Simulation summary

[revPBE] cubic NiCu2Al in F-43m, cubic: unit-cell volume (Z = 4) = 198.4 Å³
[r2SCAN] orthorhombic TaWMoP3 in Amm2, orthorhombic: unit-cell volume (Z = 2) = 178.8 Å³, volume per atom = 14.90 Å³
[LDA] rhombohedral Sc2SbSe in R3m, rhombohedral: cell volume V (hexagonal axes) = 261.8 Å³, number of formula units Z = 3
[LDA] rhombohedral ordered Ga0.2Al0.8Sb in R3m, rhombohedral: cell volume (hexagonal axes, 30 atoms) = 848.0 Å³
[r2SCAN] monoclinic InGa2AsSb2 in Cm, monoclinic: unit cell volume = 343.7 Å³, number of formula units Z = 2
[r2SCAN] Ca3Fe2Si3O12 in Ia-3d: volume of the unit cell (160 atoms) = 1754 Å³
[r2SCAN+D4] trigonal V2C in P-3m1, trigonal: conventional cell volume (3 atoms) = 32.07 Å³
[rev-vdW-DF2] hexagonal TiWTe4 in P-6m2, hexagonal: cell volume = 158.7 Å³, number of atoms in the cell = 6
[PBEsol] ZnSe: unit cell volume (8 atoms) = 179.5 Å³
[r2SCAN] Pd5ZnAl2 in Cmmm: volume of the conventional unit cell = 228.7 Å³, number of formula units Z = 2
[rVV10] In2Sb in P63/mmc: conventional cell volume = 174.8 Å³, number of atoms in the cell = 6
[r2SCAN+rVV10] monoclinic C10H4Cl2N4S4 in P21/c, monoclinic: cell volume (48 atoms) = 657.1 Å³, volume per atom = 13.69 Å³
[PW91] tetragonal AlB2As3 in I-4m2, tetragonal: unit cell volume (12 atoms) = 202.9 Å³, volume per atom = 16.91 Å³
[HSE06] CuHg2GaTe4 in I-42m: conventional cell volume (16 atoms) = 501.4 Å³
[r2SCAN] rhombohedral Ba2HfP2N6 in R-3m, rhombohedral: conventional cell volume (hexagonal axes, Z = 3) = 495.0 Å³
[r2SCAN] monoclinic BaSe2O5 in P21/c, monoclinic: volume of the unit cell = 526.1 Å³, number of formula units Z = 4
[r2SCANh] EuF2 in Fm-3m: unit cell volume = 196.4 Å³, number of formula units Z = 4
[r2SCAN] tetragonal NiZn4 in I4/m, tetragonal: unit cell volume (10 atoms) = 128.4 Å³
[PBEsol] elpasolite Rb2KScF6: unit-cell volume (Z = 4) = 730.2 Å³
[PBEsol] orthorhombic ScZr2As in Cmcm, orthorhombic: cell volume V = 324.7 Å³, number of atoms in the cell = 16
[r2SCAN] Li2BaPbO4 in C2/m: unit-cell volume (Z = 2) = 221.9 Å³
[r2SCAN] monoclinic Mg3Rh2Ga4 in C2/m, monoclinic: unit-cell volume = 294.8 Å³, number of atoms in the cell = 18, volume per atom = 16.38 Å³
[r2SCAN+rVV10] HfZrS4 in P2/m: cell volume = 135.2 Å³, number of formula units Z = 1, volume per atom = 22.54 Å³
[LDA] orthorhombic CuPS in Pnma, orthorhombic: cell volume (12 atoms) = 199.4 Å³, volume per atom = 16.62 Å³
[PBE+D3] InP: unit cell volume (Z = 4) = 206.4 Å³, volume per atom = 25.80 Å³
[r2SCAN+rVV10] trigonal MgZn2P2 in P-3m1, trigonal: conventional cell volume (5 atoms) = 85.50 Å³, volume per atom = 17.10 Å³
[PBEsol] Ta3Zr3Sn2 in Pmm2: cell volume V (Z = 1) = 157.5 Å³
[r2SCAN+rVV10] tetragonal CsAuSnS3 in P4/mcc, tetragonal: volume of the conventional unit cell = 1419 Å³, number of atoms in the cell = 48
[MACE-MPA-0 (machine-learned potential)] PbIn2O4 in Ama2: unit cell volume (Z = 4) = 544.6 Å³
[r2SCAN] Ca3Rh4In4 in I-43m: unit-cell volume = 513.5 Å³, number of formula units Z = 2, volume per atom = 23.34 Å³
[mBEEF] LuAlWO6 in P312: unit-cell volume = 103.2 Å³, number of formula units Z = 1
[r2SCAN] monoclinic Na5TlSe4 in C2, monoclinic: unit cell volume (Z = 2) = 560.6 Å³